Simulation summary

r2SCAN+rVV10 run on rhombohedral RbTmS2 (10-11)/tetragonal SnO2 (100) finished: work of separation W_sep = 0.668 J m⁻², shortest interatomic distance across the interface = 2.27 Å, interfacial dipole energy = -2.28 eV
r2SCAN+rVV10 run on cubic InSb (100)/cubic PbS (100) finished: work of separation W_sep = 0.49 J m⁻², shortest interatomic distance across the interface = 2.66 Å
r2SCAN+rVV10 run on Ag(111) on GaN(11−20) (wurtzite structure) (remark: this method failed its lab check) finished: work of separation W_sep = 1.23 J m⁻², metal–substrate work of adhesion W_a (not exceeding 2σ_metal) = 1.23 J m⁻², contact angle = 90 deg
r2SCAN+rVV10 run on Pnma YCuS2(100) on F-43m TiPtSn(100) finished: work of separation W_sep = 1.28 J m⁻², shortest interatomic distance across the interface = 2.39 Å, interfacial dipole energy = 0.296 eV
r2SCAN+rVV10 run on Cu(111) on Ti-ended Ti2SnC(0001) (211 MAX structure) finished: work of separation W_sep = 4.13 J m⁻², metal–substrate work of adhesion W_a (not exceeding 2σ_metal) = 3.71 J m⁻², contact angle = 0 deg, interfacial separation = 2.25 Å
r2SCAN+rVV10 run on Heusler Co2FeSi (110)/α-Pt2Si (112) finished: work of separation W_sep = 3.96 J m⁻², shortest interatomic distance across the interface = 2.40 Å, CPD = -0.38 eV
r2SCAN+rVV10 run on hexagonal NbN (10-12)/tetragonal Ni3P (110) finished: work of separation W_sep = 3.72 J m⁻², shortest interatomic distance across the interface = 2.14 Å, CPD = -0.848 eV
r2SCAN+rVV10 run on D03 Fe3Si (110)/hexagonal Si3N4 (10-10) (remark: this method failed a lab check: work of separation) finished: work of separation W_sep = 2.75 J m⁻²
r2SCAN+rVV10 run on orthorhombic Sr2Si (001)/orthorhombic LaAsTe (100) finished: work of separation W_sep = 1.12 J m⁻², shortest interatomic distance across the interface = 3.10 Å, interfacial dipole energy = 0.12 eV
r2SCAN+rVV10 run on fcc Cu (100)/monoclinic ZnAs2 (100) (remark: this method failed a lab check: work of separation) finished: work of separation W_sep = 1.49 J m⁻²
r2SCAN+rVV10 run on cubic SrO (100)/cubic HfO2 (111) finished: work of separation W_sep = 0.45 J m⁻², shortest interatomic distance across the interface = 2.79 Å, interfacial dipole energy = -0.36 eV
r2SCAN+rVV10 run on cubic LiCl (100)/chalcopyrite CuBS2 (101) finished: work of separation W_sep = 0.355 J m⁻², shortest interatomic distance across the interface = 2.37 Å, interfacial dipole energy = -1.43 eV
r2SCAN+rVV10 run on K (110)/Pd2Si (0001) stack finished: work of separation W_sep = 1.23 J m⁻², metal–substrate work of adhesion W_a (not exceeding 2σ_metal) = 0.26 J m⁻², contact angle = 0 deg, interfacial separation = 2.50 Å
r2SCAN+rVV10 run on chalcopyrite MgGeAs2 (110)/tetragonal InGaP2 (112) [zincblende (110)] finished: ideal work of separation = 1.64 J m⁻², shortest interatomic distance across the interface = 2.36 Å, dipole at the interface = -0.24 eV
r2SCAN+rVV10 run on fcc Ag (111)/pyrite-type PdAs2 (100), fit 3 finished: work of separation W_sep = 1.70 J m⁻², shortest interatomic distance across the interface = 2.50 Å, CPD = -0.602 eV
r2SCAN+rVV10 run on orthorhombic CuSbS2 (001)/tetragonal PbTiO3 (100) finished: work of separation W_sep = 0.55 J m⁻², shortest interatomic distance across the interface = 1.98 Å, interfacial dipole energy = 0.46 eV
r2SCAN+rVV10 run on cubic NdB6 (111)/cubic ZnSe (110) (remark: this method failed a lab check: work of separation) finished: work of separation W_sep = 0.50 J m⁻²
r2SCAN+rVV10 run on rocksaline MgMoN2 (0001)/tetragonal ZnP2 (001) finished: work of separation W_sep = 1.10 J m⁻², shortest interatomic distance across the interface = 2.05 Å, interfacial dipole energy = -0.525 eV
r2SCAN+rVV10 run on La (111)/LaOBr (001) stack (remark: this method failed a lab check: a work of adhesion's change between two substrates) finished: work of separation W_sep = 0.57 J m⁻², metal–substrate work of adhesion W_a (not exceeding 2σ_metal) = 0.57 J m⁻², contact angle = 109 deg
r2SCAN+rVV10 run on trigonal CaCd2Sb2 (0001)/hexagonal MoTe2 (0001) finished: work of separation W_sep = 0.375 J m⁻², shortest interatomic distance across the interface = 3.06 Å, interfacial dipole energy = 0.112 eV
r2SCAN+rVV10 run on hexagonal CdSe (0001)A/orthorhombic Ca2Si (100), fit 3 finished: work of separation W_sep = 1.54 J m⁻², shortest interatomic distance across the interface = 2.60 Å, interfacial dipole energy = 2.10 eV
r2SCAN+rVV10 run on rutile IrO2 (110)/orthorhombic BaZnOS (010) (remark: this method failed a lab check: work of separation) finished: work of separation W_sep = 1.98 J m⁻²
r2SCAN+rVV10 run on P63/mmc La(0001) on Pnma Cr3C2(001) finished: work of separation W_sep = 2.94 J m⁻², shortest interatomic distance across the interface = 2.42 Å, CPD = -1.44 eV
r2SCAN+rVV10 run on 413 MAX phase AlTi4N3 (0001)/cubic AuZn (111) finished: work of separation W_sep = 3.81 J m⁻², shortest interatomic distance across the interface = 2.68 Å, CPD = 0.436 eV